Within r2SCAN meta-GGA, barium dodecahydro-closo-dodecaborate in P31c (remark: signs depend on the cell's orientation) is found to have a SHG coefficient d33 of 4.21 pm/V, a SHG coefficient d31 of -2.08 pm/V and a SHG coefficient d11 of 0.08 pm/V.

Within r2SCAN meta-GGA, MgZnO₂ in I4̄2d (remark: signs depend on the cell's orientation) is found to have a SHG coefficient d14 of -3.01 pm/V.

cubic KClO4 in F-43m was studied in r2SCAN meta-GGA (remark: signs depend on the cell's orientation), where its SHG coefficient d14 equals -0.51 pm/V.

Within r2SCAN meta-GGA, orthorhombic SBT in Cmc2₁ (remark: signs depend on the cell's orientation) is found to have a SHG coefficient d33 of -4.43 pm/V, a SHG coefficient d32 of -2.66 pm/V and a SHG coefficient d31 of 0.41 pm/V.

Within r2SCAN meta-GGA, Sr₂CaP₄ in Fdd2 (remark: signs depend on the cell's orientation) is found to have a SHG coefficient d31 of -19.7 pm/V, a SHG coefficient d32 of 13.5 pm/V and a SHG coefficient d33 of 3.15 pm/V.

Within r2SCAN meta-GGA, cesium bromate in R3m (remark: signs depend on the cell's orientation) is found to have a SHG coefficient d33 of 1.31 pm/V, a SHG coefficient d31 of 0.71 pm/V and a SHG coefficient d22 of -0.11 pm/V.

8H-zinc(II) sulfide was studied in r2SCAN meta-GGA (remark: signs depend on the cell's orientation), where its SHG coefficient d33 equals 11.5 pm/V and its SHG coefficient d31 equals -5.38 pm/V.

Within r2SCAN meta-GGA, SrNbAsO6 in P312 (remark: signs depend on the cell's orientation) is found to have a SHG coefficient d22 of 3.59 pm/V.